## amorphous W78Ti22
r2SCAN results
remark: a learned potential made the glass
density: 15.492 g/cm^3
average number of nearest neighbors per atom: 12.797
avg. bond length: 2.887 Å
energy of formation: 0.300 eV per atom

## Y₄CoRu (C2/c)
r2SCAN results
density: 5.78 g/cm^3

## C₁₂H₁₈Cd₂Cl₄N₆Se₂ (P1̄)
HSE06+D3 results
density: 2.329 g/cm^3
average nearest-neighbor distance ⟨dNN⟩: 1.349 Å
a-axis length: 7.790 Å
unit cell dimension b: 8.724 Å
unit cell dimension c: 8.793 Å
mean first-shell distance at the Se site: 1.850 Å

## MgAu₅Zn₂ (I4/mmm)
PBEsol results
density: 14.69 g/cm^3
average nearest-neighbor distance ⟨dNN⟩: 2.731 Å
mean bond length between the Zn site and its 12 nearest neighbours: 2.787 Å

## ThSi (Pnma)
r2SCAN results
density: 8.86 g/cm^3
energy relative to competing phases: -29 meV per atom
cohesive energy (E_coh): 6.02 eV per atom
electronic DOS g(EF): 0.55 per eV per atom
experiment: density = 9.03 g/cm³ (orthorhombic, theoretical density)

## Ca₃Mn₂Si₄O₁₄ (C2/c)
r²SCAN+U results
density: 3.46 g/cm^3
energy relative to competing phases: 7 meV per atom

## Li₂PdF₃Br (Amm2)
PBEsol results
density: 4.361 g/cm^3
average nearest-neighbor distance ⟨dNN⟩: 2.018 Å
a-axis length: 2.842 Å
unit cell dimension b: 8.873 Å
unit cell dimension c: 7.766 Å
mean bond length between the Li site and its 6 nearest neighbours: 2.287 Å

## HfTi₃C₄ (R3̄m)
r2SCAN results
density: 7.15 g/cm^3
energy relative to competing phases: 38 meV per atom
cohesive energy (E_coh): 7.33 eV per atom
electronic DOS g(EF): 0.13 per eV per atom

## amorphous Al66Si24Y10 oxide
r²SCAN+rVV10 results
remark: a learned potential made the glass
density: 3.109 g/cm^3
modulus of elasticity in tension: 109.520 GPa
cation coordination number (mean): 4.520
avg. bond length: 1.836 Å
energy of formation: -3.200 eV per atom

## Y₄C₂SbP (P6̄m2)
r2SCAN results
density: 5.256 g/cm^3
average nearest-neighbor distance ⟨dNN⟩: 2.649 Å
a-axis length: 3.689 Å
unit cell dimension c: 14.28 Å
mean bond length between the Y site and its 3 nearest neighbours: 2.524 Å

## a-Se-Sb (20 at.% Sb, balance Se)
r²SCAN+rVV10 results
remark: a learned potential made the glass
density: 4.779 g/cm^3
average number of nearest neighbors per atom: 2.30
avg. bond length: 2.531 Å
energy of formation: -0.0289 eV per atom

## Heusler Co₂NbSn
r2SCAN results
density: 9.36 g/cm^3
energy relative to competing phases: 95 meV per atom
cohesive energy (E_coh): 4.92 eV per atom
electronic DOS g(EF): 0.35 per eV per atom
experiment: density = 9.43 g/cm³ (AlCu2Mn type, X-ray density)

## Mg₃TiNi₈Ga₃Ge (Pm3̄m)
r2SCAN results
density: 7.24 g/cm^3
energy relative to competing phases: 57 meV per atom
cohesive energy (E_coh): 4.06 eV per atom
electronic DOS g(EF): 0.58 per eV per atom

## YCo₄Ga₈ (I4/mmm)
r2SCAN results
density: 7.94 g/cm^3
energy relative to competing phases: 45 meV per atom
cohesive energy (E_coh): 3.81 eV per atom
electronic DOS g(EF): 0.46 per eV per atom

## Ba3Au2 (R-3)
PBEsol results
density: 7.47 g/cm^3
energy relative to competing phases: -10 meV per atom
electronic DOS g(EF): 0.91 per eV per atom

## Tc₂Ge (I4/mmm)
r2SCAN results
density: 10.68 g/cm^3
energy relative to competing phases: 10 meV per atom
cohesive energy (E_coh): 5.58 eV per atom
electronic DOS g(EF): 0.50 per eV per atom